1. sodium uranium oxide Na3UO4 (I4/mmm, #139): MACE-MPA-0 (machine-learned potential) volume of the conventional unit cell (Z = 2) 223.2 Å³
2. intermetallic W3CuAl2 (P2/m, #10): r2SCAN volume of the conventional unit cell 88.70 Å³, number of formula units Z 1
3. NiAs-type PtSb (P63/mmc): PBE volume of the conventional unit cell (4 atoms) 87.14 Å³
4. calcium platinum gold phosphide Ca2PtAuP2 (P-6m2, #187): optPBE-vdW volume of the conventional unit cell (Z = 1) 125.4 Å³
5. zinc scandium oxide ZnSc2O (R3m, #160): r²SCAN+rVV10 volume of the conventional unit cell (hexagonal axes, Z = 3) 182.9 Å³
6. indium gallium oxide In3GaO6 (R3, #146): r2SCAN volume of the conventional unit cell (hexagonal axes) 356.7 Å³, number of formula units Z 3, volume per atom 11.89 Å³
7. Sb2AlP3 (P-6m2): MACE-MPA-0 (machine-learned potential) volume of the conventional unit cell (6 atoms) 153.3 Å³
8. InSn3 (I4/mmm): revPBE volume of the conventional unit cell (Z = 2) 234.0 Å³, volume per atom 29.25 Å³
9. LaYCu2O2Se2 (P4mm, #99): r2SCAN volume of the conventional unit cell 138.1 Å³, number of formula units Z 1
10. Sc2Mo3O12 (Pbcn): r2SCAN volume of the conventional unit cell 1235 Å³, number of formula units Z 4, volume per atom 18.16 Å³
11. SrIrTeO6 (P312, #149): r2SCAN volume of the conventional unit cell (9 atoms) 128.4 Å³, volume per atom 14.27 Å³
12. lithium antimonide LiSb (P4/mmm, #123): r2SCAN volume of the conventional unit cell (Z = 1) 43.47 Å³
13. Cu2SnGeO6 (R3, #146): PBEsol volume of the conventional unit cell (hexagonal axes, 30 atoms) 310.0 Å³
14. bismuth tantalum oxide BiTa3O10 (Pmm2, #25): r²SCANh volume of the conventional unit cell (14 atoms) 198.4 Å³
15. cesium copper bromide CsCu2Br3 (Cmcm, #63): vdW-DF2 (remark: doubtful: it relaxed to a cell whose proportions differ from the given one's by over 8%) volume of the conventional unit cell 790.0 Å³, number of formula units Z 4, volume per atom 32.92 Å³
16. GaAlNP (R3m): r²SCAN+rVV10 volume of the conventional unit cell (hexagonal axes) 184.9 Å³, number of formula units Z 3, volume per atom 15.41 Å³
17. cristobalite-type AlPO4 (I-4, #82): LDA volume of the conventional unit cell 163.5 Å³, number of atoms in the cell 12
18. strontium titanium oxide Sr4Ti4O11 (Amm2, #38): r2SCAN volume of the conventional unit cell 479.6 Å³, number of formula units Z 2
19. scandium chromium carbide Sc12Cr5C15 (P-62m, #189): r2SCAN volume of the conventional unit cell (32 atoms) 412.5 Å³
20. intermetallic FePt4 (I4/m, #87): EAM (force field) volume of the conventional unit cell (Z = 2) 141.1 Å³
21. intermetallic KCo2In9 (P6/mmm, #191): MACE-MPA-0 (machine-learned potential) volume of the conventional unit cell (Z = 1) 295.2 Å³
22. barium oxide BaO (P6_3mc, #186): r2SCAN volume of the conventional unit cell 195.2 Å³, number of atoms in the cell 8
23. gallium arsenide GaAs (R-3m, #166): PBE volume of the conventional unit cell (hexagonal axes) 296.5 Å³, number of atoms in the cell 12
24. silver copper iodide Ag3CuI4 (R-3m, #166): PBE volume of the conventional unit cell (hexagonal axes, Z = 3) 666.3 Å³